Calculated properties

With PBEsol, quasi-harmonic to first order, we obtain for Tb2GeTe (R-3m) a direction-averaged linear CTE at 300 K from PBEsol of 11.0 ppm/°C, a mean linear CTE (300–1000 K, PBEsol) of 11.2 ppm/°C, a Grüneisen γ (PBEsol, 300 K) of 1.44 and a (∂P/∂T)_V at 300 K from PBEsol of 2.19 MPa/K. Calculations on BeB2C2 (P6_3/mmc) with PBEsol, quasi-harmonic to first order yield a direction-averaged linear CTE at 300 K from PBEsol of 3.5 ppm/°C, a mean linear CTE (300–1000 K, PBEsol) of 5.9 ppm/°C, a Grüneisen γ (PBEsol, 300 K) of 0.72 and a (∂P/∂T)_V at 300 K from PBEsol of 1.75 MPa/K.